Q: What does DFT (r2SCAN) give for Sc4SnSiC2 (P-6m2)?
A: The tin electric field gradient (Vzz) is -38.6 ×10²¹ V/m², the EFG asymmetry (Sn) is 0.00, the silicon electric field gradient (Vzz) is -10.1 ×10²¹ V/m², the EFG asymmetry (Si) is 0.00, the carbon electric field gradient (Vzz) is 0.49 ×10²¹ V/m² and the EFG asymmetry (C) is 0.00.

Q: What does DFT (r2SCAN) give for YPd2 (P6/mmm)?
A: The yttrium electric field gradient (Vzz) is -0.93 ×10²¹ V/m², the EFG asymmetry (Y) is 0.00, the palladium electric field gradient (Vzz) is 4.21 ×10²¹ V/m², the EFG asymmetry (Pd) is 0.00, the magnitude of the Pd quadrupole coupling constant is 67.2 MHz and the highest zero-field quadrupole resonance frequency of the Pd nuclei is 20.1 MHz.

Task: estimate the DFT (PBEsol) result for ZrCuGa (P-6m2).
Answer: atomic volume 16 Å³/atom

Task: estimate the hybrid DFT (HSE06) result for I on Te's site in InGa2Te3 (C2/m) (site 4i at 0.47 0 0.68).
Answer: (1+/1−) defect level above the top of the valence band 1.20 eV and (1+/1−) defect level below the bottom of the conduction band 0.42 eV